Computed values

When As2 Ca1 Si1 in I-42d is calculated with r²SCAN, the volume of the conventional unit cell (Z = 4) is 386.6 Å³ and the volume per atom is 24.16 Å³.
We ran mBEEF on Cl6 Cs1 Sn1 Y1 in P312 and found that its volume of the conventional unit cell (9 atoms) is 340.0 Å³ and its volume per atom is 37.78 Å³.
When N1 Nb1 Ru1 in P4/nmm is calculated with PBE, the volume of the conventional unit cell (6 atoms) is 77.30 Å³.
When Bi1 La1 Sb1 Y1 in R3m is calculated with PET-OMAD-S (machine-learned potential), the volume of the conventional unit cell (hexagonal axes) is 385.9 Å³ and the number of formula units Z is 3.
When WMo5N6 in C2/m is calculated with PBEsol, the volume of the conventional unit cell is 235.8 Å³ and the number of atoms in the cell is 24.
We ran r²SCAN on Bi1 K1 Nb2 O6 in I-42m and found that its volume of the conventional unit cell is 259.2 Å³, its number of formula units Z is 2 and its volume per atom is 12.96 Å³.
We ran r²SCAN on Ge1 Pr5 Si2 in I4/mcm and found that its volume of the conventional unit cell is 881.9 Å³ and its number of atoms in the cell is 32.
When AuCuPtSn in F-43m is calculated with MACE-MPA-0 (machine-learned potential), the volume of the conventional unit cell (Z = 4) is 273.9 Å³ and the volume per atom is 17.12 Å³.